Q: What does DFT-r2SCAN give for Pr₄B₄O₁₁F₂ (C2/c, No. 15)?
A: The unit cell volume (84 atoms) is 933.2 Å³.

Q: What does PBEsol+D4+SOC give for Ra₂SeF₂ (I4/mmm, No. 139)?
A: The unit-cell volume (10 atoms) is 250.2 Å³.

Task: estimate the r2SCAN+rVV10 result for the chromium copper arsenide Cr₂CuAs₂ (P2₁/m, No. 11).
Answer: unit-cell volume (80 atoms) 1239 Å³ and volume per atom 15.49 Å³

Task: estimate the DFT-PBEsol result for Sr₄Pt₄InGaSn₆ (P1, No. 1).
Answer: unit cell volume (16 atoms) 381.5 Å³ and volume per atom 23.84 Å³

Q: What does DFT-r2SCAN give for MgSn2WO6 (R3)?
A: The unit cell volume (hexagonal axes, 30 atoms) is 493.8 Å³.

Task: estimate the DFT-r2SCAN result for wurtzite MgO.
Answer: unit cell volume (Z = 2) 46.86 Å³

Q: What does DFT-r2SCAN give for the Ca-Ni-Al compound Ca₃Ni₃Al (Cmcm, No. 63)?
A: The cell volume is 560.6 Å³ and the number of formula units Z is 4.

Q: What does EAM (force field) give for the Co-Ni-Pd compound CoNi₂Pd₃ (R32, No. 155)?
A: The volume of the unit cell (hexagonal axes) is 238.3 Å³, the number of formula units Z is 3 and the volume per atom is 13.24 Å³.